compound	space group	system	functional	remark	result
trigonal CoIr₂Al₃	P3̄m1	-	LDA	doubtful	D(E) averaged from about 0.4 eV below to about 0.4 eV above E_F 0.330 states/eV per atom
cubic Nb₃W	Fm3̄m	-	PBEsol	-	D(E) averaged from about 0.4 eV below to about 0.4 eV above E_F 0.999 states/eV per atom; G_H 47.59 GPa; VRH-averaged elastic modulus E 133.0 GPa; maximum phonon frequency at Γ (simulation cell) 237.9 cm-1; mixing enthalpy (reference states: Nb and W, both in space group Im3̄m) -31.12 meV atom⁻¹; Poisson's ratio (Voigt–Reuss–Hill average) 0.397
Ti3NbC4	Pm-3m	-	PBE	-	D(E) averaged from about 0.4 eV below to about 0.4 eV above E_F 0.245 states/eV per atom
monoclinic Nb₃AsP₂	Cm	ordering with Cm symmetry, 25% of pairs unlike	PBEsol	-	D(E) averaged from about 0.4 eV below to about 0.4 eV above E_F 0.286 states/eV per atom
tetragonal FeCoNi	I4mm	Zn_{Ni}, Zn doping level: 20%	r²SCAN	-	D(E) averaged from about 0.4 eV below to about 0.4 eV above E_F 0.713 states/eV per atom; spin polarisation of the electronic states near the Fermi level -61.17 %; total magnetic moment per cell 24.75 μ_B; highest spin moment of any atom 2.812 μ_B
ZnCdO2	P4/mmm	-	rSCAN	doubtful	D(E) averaged from about 0.4 eV below to about 0.4 eV above E_F 0.019 states/eV per atom
orthorhombic Fe₃Pt₃Pd₂Ni₄	Pmm2	-	PBE	-	D(E) averaged from about 0.4 eV below to about 0.4 eV above E_F 0.972 states/eV per atom; spin polarisation of the electronic states near the Fermi level -52.10 %; highest spin moment of any atom 3.155 μ_B
alpha-Nb₂C	Pnma	-	PBE	-	D(E) averaged from about 0.4 eV below to about 0.4 eV above E_F 0.432 states/eV per atom